First-principles data

Sc2PCl (Fmmm) | SevenNet-0 (machine-learned potential) (remark: doubtful: it relaxed to a cell whose proportions differ from the given one's by over 8%) | cell volume 645.8 Å³ | number of atoms in the cell 32
Bi4TeS5 (P-3m1) | r2SCAN+rVV10 | cell volume 275.2 Å³ | number of atoms in the cell 10
PdPt2Be6 (C222) | r2SCAN meta-GGA | cell volume (18 atoms) 187.4 Å³
Zr4InAl (P-6m2) | DFT-LDA | cell volume 122.0 Å³ | number of atoms in the cell 6
V₂GaSn₂ (Cmce, orthorhombic) | r2SCAN meta-GGA | cell volume 701.6 Å³ | number of formula units Z 8
InAsSe₃ (R3̄m, rhombohedral) | r2SCAN+rVV10 | cell volume (hexagonal axes) 727.5 Å³ | number of formula units Z 6
Zr₃Pt₂ (P3̄m1, trigonal) | DFT (PBEsol) | cell volume 104.4 Å³ | number of formula units Z 1
Na₂GeS₃ (C2/m, monoclinic) | r2SCAN meta-GGA | cell volume 467.3 Å³ | number of atoms in the cell 24
Hf₄N₃ (C2/m, monoclinic) | PET-MAD-S 1.6 (machine-learned potential) | cell volume (Z = 2) 184.7 Å³
NaCd₂InBr₆ (R3, rhombohedral) | HSE06 hybrid DFT | cell volume (hexagonal axes, 30 atoms) 938.4 Å³
CoAuSi2 (Pmn21) | SevenNet-0 (machine-learned potential) (remark: doubtful: it relaxed to a cell whose proportions differ from the given one's by over 8%) | cell volume (Z = 2) 114.0 Å³
AgMg₂GaS₄ (I4̄2m, tetragonal) | r2SCAN meta-GGA | cell volume (Z = 2) 353.8 Å³ | volume per atom 22.11 Å³
ZrS₂I₂ (P1̄, triclinic) | HSE06+D3 | cell volume 317.5 Å³ | number of atoms in the cell 10 | volume per atom 31.75 Å³
titanium monoselenide (Pm3̄m, cubic) | PW91 | cell volume 33.02 Å³ | number of formula units Z 1
TiNbNi (Ima2, orthorhombic) | r2SCAN meta-GGA | cell volume (Z = 4) 180.6 Å³
VWTa2C4 (R-3m) | MACE-MPA-0 (machine-learned potential) | cell volume (hexagonal axes, Z = 3) 251.7 Å³